DFT results

According to DD-RSH-CAM with spin-orbit coupling, Hg2GeSe4 in I-4 has an offset of the lowest direct gap above the band gap calculated with DD-RSH-CAM of 0.00 eV.